CsLiCN2 (P2/c), interstitial hydrogen atom
functional: r2SCAN with HSE06 band edges
transition level above valence band (+1/-1): 2.23 eV
transition level below conduction band (+1/-1): 1.78 eV

CdZn4Te5 (P3m1), electrons
functional: HSE06 + SOC
Seebeck coefficient at 300 K (doping 1e+18 per cm³): -228 μV/K
Seebeck coefficient at 300 K (doping 1e+19 per cm³): -75 μV/K
Seebeck coefficient at 300 K (doping 1e+20 per cm³): -38 μV/K